Simulation summary

r²SCAN predicts that Sr2PtAu2 [C2/m] has an electrons per atom (filled shells, Pt 5d) of 9.5, a band centre from the Fermi level (filled shells, Pt 5d) of -2.49 eV, an electrons per atom (filled shells, Au 5d) of 9.8 and a band centre from the Fermi level (filled shells, Au 5d) of -4.54 eV. r²SCAN gives F6HoNaRb2 [Fm-3m] an electrons per atom (filled shells, Rb 4p) of 6.0, a band centre from the valence band top (filled shells, Rb 4p) of -6.88 eV, an electrons per atom (filled shells, Ho 5d) of 1.1, a band centre from the valence band top (filled shells, Ho 5d) of -1.34 eV, an electrons per atom (filled shells, F 2p) of 5.7 and a band centre from the valence band top (filled shells, F 2p) of -0.69 eV. r²SCAN predicts that In3La7N2 [Cmmm] has an electrons per atom (filled shells, In 5p) of 2.1, a band centre from the Fermi level (filled shells, In 5p) of -1.32 eV, an electrons per atom (filled shells, N 2p) of 3.9 and a band centre from the Fermi level (filled shells, N 2p) of -3.16 eV. r²SCAN predicts that Ge2Ho2In [P4/mbm] has an electrons per atom (filled shells, Ho 5d) of 2.2, a band centre from the Fermi level (filled shells, Ho 5d) of -2.73 eV, an electrons per atom (filled shells, In 5s) of 1.1, a band centre from the Fermi level (filled shells, In 5s) of -5.82 eV, an electrons per atom (filled shells, In 5p) of 2.0 and a band centre from the Fermi level (filled shells, In 5p) of -3.52 eV. r2SCAN+rVV10 gives C7H8CdN4O5S [P21] an electrons per atom (filled shells, N 2p) of 3.5, a band centre from the valence band top (filled shells, N 2p) of -4.34 eV, an electrons per atom (filled shells, H 1s) of 0.6, a band centre from the valence band top (filled shells, H 1s) of -6.16 eV, an electrons per atom (filled shells, S 3p) of 1.2 and a band centre from the valence band top (filled shells, S 3p) of -5.75 eV. r²SCAN predicts that AuGa5Y [P4/mmm] has an electrons per atom (filled shells, Y 4d) of 2.4, a band centre from the Fermi level (filled shells, Y 4d) of -3.23 eV, an electrons per atom (filled shells, Au 5d) of 9.4, a band centre from the Fermi level (filled shells, Au 5d) of -6.22 eV, an electrons per atom (filled shells, Ga 4s) of 1.2 and a band centre from the Fermi level (filled shells, Ga 4s) of -6.44 eV. r²SCAN gives GeMn3Ti2 [P63/mmc] an electrons per atom (filled shells, Ti 3d) of 2.9, a band centre from the Fermi level (filled shells, Ti 3d) of -1.57 eV, an electrons per atom (filled shells, Mn 3d) of 5.8, a band centre from the Fermi level (filled shells, Mn 3d) of -2.55 eV, an electrons per atom (filled shells, Ge 4s) of 1.4 and a band centre from the Fermi level (filled shells, Ge 4s) of -9.64 eV. r²SCAN predicts that Ni2Zn [C2/m] has an electrons per atom (filled shells, Ni 3d) of 9.0, a band centre from the Fermi level (filled shells, Ni 3d) of -1.79 eV, an electrons per atom (filled shells, Zn 3d) of 10 and a band centre from the Fermi level (filled shells, Zn 3d) of -7.31 eV. r2SCAN+rVV10 predicts that rock salt gadolinium antimonide has an electrons per atom (filled shells, Gd 5d) of 2.0, an electrons per atom (filled shells, Gd 4f) of 7.1, a band centre from the Fermi level (filled shells, Gd 4f) of -5.56 eV, an electrons per atom (filled shells, Sb 5s) of 1.5, a band centre from the Fermi level (filled shells, Sb 5s) of -8.95 eV and an electrons per atom (filled shells, Sb 5p) of 3.8. r²SCAN predicts that CuNiPdZn [F-43m] has an electrons per atom (filled shells, Ni 3d) of 9.0, a band centre from the Fermi level (filled shells, Ni 3d) of -1.31 eV, an electrons per atom (filled shells, Pd 4d) of 9.5, a band centre from the Fermi level (filled shells, Pd 4d) of -3.38 eV, an electrons per atom (filled shells, Cu 3d) of 9.8 and a band centre from the Fermi level (filled shells, Cu 3d) of -2.59 eV. r²SCAN predicts that ordered In0.5Ga0.5S [I4/mcm] has an electrons per atom (filled shells, In 5s) of 1.3, a band centre from the Fermi level (filled shells, In 5s) of -4.31 eV, an electrons per atom (filled shells, In 5p) of 1.5, an electrons per atom (filled shells, Ga 4s) of 0.9, a band centre from the Fermi level (filled shells, Ga 4s) of -8.20 eV and an electrons per atom (filled shells, Ga 4p) of 1.7. r²SCAN predicts that FeIrNiTi [Pmmm] has an electrons per atom (filled shells, Ir 5d) of 8.1 and a band centre from the Fermi level (filled shells, Ir 5d) of -3.35 eV. r²SCAN predicts that Ag4AlSn [P4/mmm] has an electrons per atom (filled shells, Sn 5p) of 2.9 and a band centre from the Fermi level (filled shells, Sn 5p) of -3.52 eV. r²SCAN predicts that InNi2Zn [Fm-3m] has an electrons per atom (filled shells, In 5p) of 2.9 and a band centre from the Fermi level (filled shells, In 5p) of -3.96 eV. r²SCAN gives Au5InSc6 [Immm] an electrons per atom (filled shells, In 5p) of 2.9 and a band centre from the Fermi level (filled shells, In 5p) of -2.62 eV. r²SCAN gives BNi4Y [P6/mmm] an electrons per atom (filled shells, Y 4d) of 2.2, a band centre from the Fermi level (filled shells, Y 4d) of -2.98 eV, an electrons per atom (filled shells, Ni 3d) of 8.8, a band centre from the Fermi level (filled shells, Ni 3d) of -2.16 eV, an electrons per atom (filled shells, B 2p) of 2.7 and a band centre from the Fermi level (filled shells, B 2p) of -4.52 eV. r2SCAN+rVV10 predicts that C7H15B10CoS2 [P-1] has an electrons per atom (filled shells, Co 3d) of 7.5, a band centre from the valence band top (filled shells, Co 3d) of -1.89 eV, an electrons per atom (filled shells, B 2p) of 2.3, an electrons per atom (filled shells, C 2p) of 3.0, an electrons per atom (filled shells, H 1s) of 0.8 and a band centre from the valence band top (filled shells, H 1s) of -4.73 eV. r²SCAN predicts that Y2ON [C2/c] has an electrons per atom (filled shells, Y 4d) of 1.6, a band centre from the Fermi level (filled shells, Y 4d) of -4.04 eV, an electrons per atom (filled shells, O 2p) of 4.9, a band centre from the Fermi level (filled shells, O 2p) of -6.38 eV, an electrons per atom (filled shells, N 2p) of 4.1 and a band centre from the Fermi level (filled shells, N 2p) of -4.20 eV. r²SCAN predicts that Cu2HfSSeTe [C2/m] has an electrons per atom (filled shells, Cu 3d) of 9.7, a band centre from the valence band top (filled shells, Cu 3d) of -2.96 eV, an electrons per atom (filled shells, Hf 5d) of 2.9, an electrons per atom (filled shells, Te 5s) of 1.7, a band centre from the valence band top (filled shells, Te 5s) of -12.20 eV and an electrons per atom (filled shells, Te 5p) of 4.6. r²SCAN predicts that NiRu2Y4 [R-3m] has an electrons per atom (filled shells, Y 4d) of 2.0, a band centre from the Fermi level (filled shells, Y 4d) of -1.71 eV, an electrons per atom (filled shells, Ni 3d) of 8.9, a band centre from the Fermi level (filled shells, Ni 3d) of -1.48 eV, an electrons per atom (filled shells, Ru 4d) of 7.6 and a band centre from the Fermi level (filled shells, Ru 4d) of -1.55 eV. r²SCAN gives NbVW [P4/nmm] an electrons per atom (filled shells, Nb 4d) of 4.3, a band centre from the Fermi level (filled shells, Nb 4d) of -2.03 eV, an electrons per atom (filled shells, V 3d) of 3.9, a band centre from the Fermi level (filled shells, V 3d) of -1.42 eV, an electrons per atom (filled shells, W 5d) of 5.0 and a band centre from the Fermi level (filled shells, W 5d) of -2.12 eV. r2SCAN+rVV10 gives phosphorus pentabromide [Pbcm] an electrons per atom (filled shells, P 3p) of 2.8, an electrons per atom (filled shells, Br 4p) of 5.1 and a band centre from the valence band top (filled shells, Br 4p) of -2.29 eV. r²SCAN gives ScAg8In2 [C2/m] an electrons per atom (filled shells, Sc 3d) of 1.8, a band centre from the Fermi level (filled shells, Sc 3d) of -2.30 eV, an electrons per atom (filled shells, Ag 4d) of 9.8, a band centre from the Fermi level (filled shells, Ag 4d) of -5.23 eV, an electrons per atom (filled shells, In 5s) of 1.3 and a band centre from the Fermi level (filled shells, In 5s) of -5.94 eV. r²SCAN predicts that As2BiSc6Te3 [C2/m] has an electrons per atom (filled shells, Te 5p) of 4.7 and a band centre from the Fermi level (filled shells, Te 5p) of -4.03 eV.